Simulation summary

delafossite CuRhO₂ in R-3m was studied in optB88-vdW, where its unit-cell volume (hexagonal axes) equals 145.7 Å³ and its number of atoms in the cell equals 12. Within r²SCAN, Sr₂ScO₃ in P4/nmm is found to have a unit-cell volume (Z = 2) of 221.5 Å³. ordered GaP₀.₂As₀.₈ in R3m was studied in GFN1-xTB (tight binding), where its unit-cell volume (hexagonal axes, 30 atoms) equals 710.6 Å³. Within HSE06+D3, InGaO₃ in Cmc2₁ is found to have a unit-cell volume of 254.4 Å³, a number of atoms in the cell of 20 and a volume per atom of 12.72 Å³. RuIrGe₂ in Pmc2₁ was studied in r2SCAN+rVV10, where its unit-cell volume equals 118.0 Å³, its number of atoms in the cell equals 8 and its volume per atom equals 14.75 Å³. Within GGA-PBE, LaYLu₂O₆ in Pm is found to have a unit-cell volume (10 atoms) of 142.0 Å³ and a volume per atom of 14.20 Å³. YRh₂GaGe in P4/nmm was studied in GGA-PBEsol, where its unit-cell volume equals 172.4 Å³ and its number of atoms in the cell equals 10. tetragonal PbTiO3 in P4mm was studied in BLYP (remark: it relaxed far from the starting structure), where its unit-cell volume equals 75.15 Å³ and its number of atoms in the cell equals 5. beta-TaON in P2₁/c was studied in r²SCAN, where its unit-cell volume equals 128.0 Å³, its number of formula units Z equals 4 and its volume per atom equals 10.67 Å³. CuSi₂P₃ in Imm2 was studied in PET-OMAD-S (machine-learned potential), where its unit-cell volume (Z = 2) equals 212.2 Å³ and its volume per atom equals 17.68 Å³. TiTa₃Se₂ in P4mm was studied in r²SCAN, where its unit-cell volume (Z = 1) equals 115.4 Å³. La₂IrAs in Fm-3m was studied in optB86b-vdW, where its unit-cell volume (16 atoms) equals 386.7 Å³. TiPdAu₂ in Pmmn was studied in PET-OMat-S (machine-learned potential), where its unit-cell volume equals 131.6 Å³ and its number of formula units Z equals 2. Ta₂W₃Mo₂ in R-3m was studied in r²SCAN, where its unit-cell volume (hexagonal axes, Z = 3) equals 342.3 Å³. Rh2NiCu5 in C2/m was studied in GGA-PBEsol, where its unit-cell volume equals 192.6 Å³ and its number of atoms in the cell equals 16. Within WC, Ta₂HfB₆ in P6/mmm is found to have a unit-cell volume (Z = 1) of 83.62 Å³ and a volume per atom of 9.291 Å³.